Simulation summary

According to BEEF-vdW, hexagonal SrPd3CuAg [P63/mmc] has a volume of the unit cell of 237.8 Å³ and a number of formula units Z of 2.

At the PET-OMat-S (machine-learned potential) level, C15 LaPt2 shows a volume of the unit cell of 485.7 Å³ and a number of formula units Z of 8.

At the PBEsol+D3(BJ) level, SrMg3O4 [Pm-3m] shows a volume of the unit cell of 93.76 Å³, a number of formula units Z of 1 and a volume per atom of 11.72 Å³.

At the LAK level, cubic TiRu2Si [Fm-3m] shows a volume of the unit cell (16 atoms) of 218.2 Å³.

At the r2SCAN level, cubic V6CoSi [Pm-3] shows a volume of the unit cell (8 atoms) of 100.5 Å³.

At the BEEF-vdW level, Ba2SeH2 [I4/mmm] shows a volume of the unit cell (Z = 2) of 250.5 Å³.

At the HSE06 level, tetragonal BaSr2BiIBr2 [P4/mmm] shows a volume of the unit cell of 300.6 Å³ and a number of formula units Z of 1.

At the PET-OMAD-S (machine-learned potential) level, hexagonal Ni3Sb [P63/mmc] shows a volume of the unit cell of 99.57 Å³ and a number of formula units Z of 2.

At the SevenNet-l3i5 (machine-learned potential) level, cubic K2AgSbBr6 [Fm-3m] shows a volume of the unit cell (40 atoms) of 1423 Å³ and a volume per atom of 35.58 Å³.

According to PET-OMat-S (machine-learned potential), monoclinic CoPt3GeSi3 [Pm] has a volume of the unit cell (Z = 1) of 118.0 Å³.

According to r²SCAN+rVV10, tetragonal CuGaGe2P4 [I-4] has a volume of the unit cell (16 atoms) of 306.9 Å³.

According to LDA, MgCd7SSe7 [P3m1] has a volume of the unit cell of 426.8 Å³ and a number of formula units Z of 1.

At the OFR2 level, trigonal Hf2Ti2CN3 [P-3m1] shows a volume of the unit cell (8 atoms) of 85.60 Å³.

According to r2SCAN, hexagonal Mg3In [P63/mmc] has a volume of the unit cell of 176.4 Å³ and a number of formula units Z of 2.

According to r2SCAN, tetragonal ScInN2 [P4/mmm] has a volume of the unit cell (4 atoms) of 48.50 Å³.

According to r2SCAN, tetragonal PbMoF6 [I4/m] has a volume of the unit cell of 328.6 Å³, a number of formula units Z of 2 and a volume per atom of 20.53 Å³.